DFT results

C8H12Cd2O11 (space group P-1) by r²SCAN+rVV10 → n(O 2p) per atom summed over filled states 4.9, band center ε_2p − E_VBM of occupied O states -3.30 eV
Y3CuO6 (space group P-1), Cl atom occupying an O lattice site (Cl_O), 2i, frac. coords. 0.15 0.29 0.39, atomic μ fixed by the host's decomposition phases by r²SCAN with HSE06 band edges → defect formation energy ΔH_D,q (q = +1, E_F = E_V) 1.24 eV, defect formation energy ΔH_D,q (q = 0, E_F = E_V) 2.59 eV
Gd4UN5 (space group I4/m) by DFT (r2SCAN) → size of the spin moment per gadolinium atom with spin-orbit interaction included 6.91 Bohr magnetons, size of the spin moment per uranium atom with spin-orbit interaction included 1.11 Bohr magnetons
Y3Cu2Ag (space group P4/mmm) by DFT (r2SCAN) → hyperbolic window width 0.00 eV, ⟨ε_2^inter⟩ (800–2500 nm) 30
Ba3Ga3N5 (space group C2/c) by r²SCAN shifted to the HSE06 gap → computed onset energy in excess of the band gap E_g 0.18 eV, photon energy hν at the 10 per micron onset of direct absorption 3.41 eV, α_direct at λ = 589 nm 0.00 per μm, η_max of an ideal 0.5 μm thick solar cell (direct transitions only) 8.1 %
Ba2PtIrN2 (space group Pmmm) by DFT (r2SCAN) → partial DOS of Ba 5d states at E_F per eV and Ba atom 0.18, partial DOS of Pt 5d states at E_F per eV and Pt atom 0.33, partial DOS of Ir 5d states at E_F per eV and Ir atom 0.40, partial DOS of N 2p states at E_F per eV and N atom 0.25
AgCuSe (space group Cmcm) by DFT (r2SCAN) → average phonon frequency 113 1/cm, T_D derived from the average phonon frequency 217 K, largest phonon band gap 0 1/cm, phonon zero-point energy E_ZP 21.0 meV/atom, isochoric specific heat capacity (298 K) 0.289 J g⁻¹ K⁻¹
EuGa2As2O7 (space group R32) by DFT (r2SCAN) → total magnetic moment per atom 0.58 μB per atom
SrLa3VO8 (space group Cmcm) by r²SCAN shifted to the HSE06 gap → photon energy hν at the 1 per micron onset of direct absorption 4.35 eV, computed onset energy in excess of the band gap E_g 0.30 eV, photon energy hν at the 10 per micron onset of direct absorption 5.20 eV, α_direct at λ = 589 nm 0.00 per μm, η_max of an ideal 0.5 μm thick solar cell (direct transitions only) 0.0 %
Ca2(BO3)Cl (space group P2_1/c) by hybrid DFT (HSE06) → optical dielectric constant 2.81, refractive index n 1.68, birefringence δ 0.055, sub-bandgap reflectance 0.064, electronic polarisability 9.35 Å³ per formula unit
MnCo (space group Pm-3m), +2.4% (110) biaxial strain by MACE-MPA-0 (machine-learned potential) → wavenumber of the lowest-lying optical phonon at the Brillouin zone centre (negative if imaginary) 194.6 1/cm
Be2Sn2AsP3 (space group C2), holes by r²SCAN + SOC (remark: The undoped crystal's own electrons and holes change the coefficient by 10 μV/K or more up to 10¹⁸ per cm³ at 900 K, and the second set's often at heavier doping and lower temperature too. Those values hang on the gap, and on giving electrons and holes the same relaxation time. r2SCAN usually makes a gap too narrow. HSE06 gives these bands a gap of 1.44 eV) → (PF/τ)_max (300 K) 9.2 ×10¹⁰ W/(m K² s), (PF/τ)_max (600 K) 32 ×10¹⁰ W/(m K² s), (PF/τ)_max (900 K) 63 ×10¹⁰ W/(m K² s)